Calculated properties

Ca5Ag2Ge in I4/mcm
functional: DFT-r2SCAN
ε_1 at 633 nm: -6.7
imaginary permittivity ε″ at 633 nm: 14

intermetallic Mn3Ir2Al(311) in #227
functional: DFT-r2SCAN
surface energy: 1.92 J/m2

intermetallic Ca2Ir2Sn3 in #12
functional: DFT-r2SCAN
B_0: 89 GPa

intermetallic Pr2Ni2Sn in #71
functional: DFT-r2SCAN
bulk resistivity times mean free path along the axis where the product is largest: 21.9 ×10⁻¹⁶ Ω m²

zirconium sulfide (ZrS) in #189
functional: HSE12s
computed bandgap: 0.00 eV
experimental value: ZrS (NaCl type, Fm-3m): band gap = 0 eV (a metal, no gap)

intermetallic V3AlBi in #160
functional: r²SCAN+rVV10
net magnetic moment μ: 0.04 Bohr magnetons per atom

BaRh3BAs in Cmcm
functional: DFT-r2SCAN
avg. Im ε_inter for λ from 800 to 2500 nm: 23

intermetallic MgCuAu2 in #225
functional: DFT-r2SCAN
ε_1 at 633 nm: -14
imaginary permittivity ε″ at 633 nm: 6.5